Calculated properties

According to r2SCAN+U, orthorhombic YCrO₃ has an elastic constant (C11) of 343 GPa, an elastic constant (C12) of 132 GPa, an elastic constant (C13) of 167 GPa, an elastic constant (C22) of 352 GPa, an elastic constant (C23) of 123 GPa and an elastic constant (C33) of 322 GPa.
At the r2SCAN meta-GGA level, rhombohedral Tl₂Nb₃Se₆ (R32, No. 155) shows a shear modulus of 30 GPa and a Young's modulus of 76 GPa.
At the r2SCAN+U+rVV10 level, monoclinic CrSbF₁₀ (P2₁/c, No. 14) shows a density of 3.91 g/cm³ and an energy above competing phases of -19 meV/atom.
At the r2SCAN meta-GGA level, MgCoNi (Imma) shows a states at the Fermi level of 0.52 per eV per atom.
At the DFT (PBEsol) level, rhombohedral Hf₂TaTi₃N₆ (R32, No. 155) shows a lowest optical phonon at the zone centre (negative if imaginary) of 135.7 cm⁻¹.
According to r2SCAN meta-GGA, monoclinic CsRb₂EuF₆ (C2/m, No. 12) has a mean Bader charge (Cs) of 0.92 e, a mean Bader charge (Rb) of 0.91 e, a mean Bader charge (Eu) of 2.26 e and a mean Bader charge (F) of -0.83 e.
According to r2SCAN meta-GGA, orthorhombic Zr₂IrCu (Pmc2₁, No. 26) has an elastic constant (C44) of 38.7 GPa, an elastic constant (C55) of 69.8 GPa and an elastic constant (C66) of 72.5 GPa.
At the r2SCAN meta-GGA level, rhombohedral Cs₂DyNp₃O₁₂ (R-3m, No. 166) (remark: 4f levels left out) shows a net moment without 4f moments of 2 μB per formula unit, a magnetisation without 4f moments of 0.069 T and a spin polarisation at Fermi level percent without 4f moments of 100.
According to optB88-vdW, trigonal TiMoSi₂C₄ (P3m1, No. 156) has a formation energy of 0.04 eV per atom.
At the r2SCAN+rVV10 level, triclinic FrBiCl₁₄ (P1, No. 1) shows a mean Bader charge (Fr) of 0.92 e, a mean Bader charge (Bi) of 1.72 e and a mean Bader charge (Cl) of -0.19 e.
At the r2SCAN meta-GGA level, tetragonal YPt₆Al (P4/mmm, No. 123) shows a mean Bader basin volume (Y) of 12.0 Å³, a mean Bader basin volume (Pt) of 18.4 Å³ and a mean Bader basin volume (Al) of 5.4 Å³.
At the r2SCAN shifted to the HSE06 gap level, LiPdGaO4 (Imma) shows a refractive index at 589 nm (along a) of 2.25, a refractive index at 589 nm (along b) of 2.45 and a refractive index at 589 nm (along c) of 2.36.
At the r2SCAN+U level, monoclinic Tl₂HgNpBr₈ (P2/m, No. 10) shows a site moments (Np) of 3.00 μB.
At the r2SCAN+rVV10 with HSE06 band edges level, a Hg vacancy in cubic HgCd₃Se₄ (P-43m, No. 215) (in the growth that favours it most) shows a formation energy with Fermi level in mid gap of 1.85 eV.
At the r2SCAN+U shifted to the HSE06 gap level, BiCrSnO6 (P42nm) shows a theoretical onset above band gap of 0.79 eV, an onset of direct absorption at 10 per μm of 3.50 eV, a direct absorption at 589 nm of 0.098 per μm and an efficiency of an ideal solar cell 0.5 μm thick by direct absorption of 9.5 %.
According to r2SCAN meta-GGA, triclinic Ag₂Cr₂O₇ (P-1, No. 2) has an electron mass (at 18° from [11−1]) of 3.7 m_e, an electron mass (at 16° from [101]) of 4.0 m_e and an electron mass (at 15° from [1−1−1]) of 7.1 m_e.
According to r2SCAN+U+rVV10, monoclinic MnH₂P₃O₁₀·2H₂O (P2/c, No. 13) has a largest spin moment within a sphere of 3.35 μB, a mean spin splitting in the top 1 eV of filled states of 0.006 eV, a mean spin splitting in the bottom 1 eV of empty states of 0.00 eV and a best other order less best altermagnet of 0.0 meV per magnetic atom.
According to r2SCAN with spin–orbit coupling, electron transport in rhombohedral InTe (R3m, No. 160) (remark: The undoped crystal's own electrons and holes change the coefficient by 10 μV/K or more up to 10¹⁸ per cm³ at 900 K, and the second set's often at heavier doping and lower temperature too. Those values hang on the gap, and on giving electrons and holes the same relaxation time. r2SCAN usually makes a gap too narrow. HSE06 gives these bands a gap of 0.90 eV) has a Seebeck coefficient at 300 K (doping 1e+18 per cm³) of -446 μV/K, a Seebeck coefficient at 300 K (doping 1e+19 per cm³) of -252 μV/K, a Seebeck coefficient at 300 K (doping 1e+20 per cm³) of -94 μV/K and a Seebeck coefficient at 300 K (doping 1e+21 per cm³) of -31 μV/K.
According to r2SCAN+U, monoclinic NiAu₂F₈ (P2₁/c, No. 14) has a field gradient Vzz (Ni) of -2.67 ×10²¹ V/m², a field gradient's asymmetry (Ni) of 0.19, a quadrupole coupling size (Ni) of 10.5 MHz and a highest NQR line (Ni) of 5.26 MHz.
At the r2SCAN+U+rVV10 level, monoclinic Hg₃MoTe₂F₆ (C2/m, No. 12) shows a hole mass (at 6° from the normal to the bc plane) of 3.2 m_e, a hole mass (along b) of 4.4 m_e and a hole mass (at 6° from c) of 7.7 m_e.
At the r2SCAN meta-GGA level, tetragonal Ba₃GaO₅ (I4/mcm, No. 140) shows a volume of 17.2 Å³ per atom.
At the r2SCAN meta-GGA level, La3Pd4Sn6 (Pnma) shows a states at Fermi level with spin-orbit coupling of 0.41 per eV per atom.
At the r2SCAN with HSE06 band edges level, an Al vacancy in tetragonal Hf₂Pd₂AlSb (I-42d, No. 122) shows a transition level above valence band (0/-1) of 0.67 eV and a transition level below conduction band (0/-1) of 0.02 eV.
According to r2SCAN meta-GGA, hexagonal ScRh₃B₂ (P6/mmm, No. 191) has a formation energy of -0.71 eV per atom.
At the r2SCAN meta-GGA level, cubic ZrCuIn (F-43m, No. 216) shows a mean Bader charge (Zr) of 1.51 e, a mean Bader charge (Cu) of -1.14 e and a mean Bader charge (In) of -0.37 e.
According to HSE06 hybrid DFT, tetragonal Ti₂OsPtSb₂ (I-42d, No. 122) has a theoretical least direct gap of 1.61 eV, a theoretical band gap with spin-orbit coupling of 1.50 eV and a theoretical least direct gap with spin-orbit coupling of 1.50 eV.
According to r2SCAN meta-GGA, Sr3Mg2Sn9 (Immm) has a colour CIELAB (L*) of 84, a colour CIELAB (a*) of 0.00, a colour CIELAB (b*) of 0.00 and a colour CIELAB (C*) of 1.
At the revPBE level, 3R-CuCrO₂ shows a highest phonon at Γ with LO-TO splitting of 678 cm⁻¹.
At the HSE06+D3(BJ) level, trigonal TiSSe (P3m1, No. 156) shows a density of states within about 0.2 eV of the Fermi level of 0.112 states/eV per atom.
At the r2SCAN meta-GGA level, orthorhombic PdAgCuO₄ (Imma, No. 74) (-1% biaxial strain in the (001) plane) shows a longest distance from Cu to its first shell of neighbours of 1.910 Å and a strain normal to the (001) plane of 1.289 %.
According to HSE06 hybrid DFT, orthorhombic WSn₂ (Fddd, No. 70) has a formation energy of 0.22 eV per atom.
According to r2SCAN+SOC, a neutral Pd interstitial in PdAgF4 (P21/c) (24-atom cell, from the pure elements) (remark: doubtful: it includes the strain energy of another functional's geometry) has a formation energy of 1.24 eV.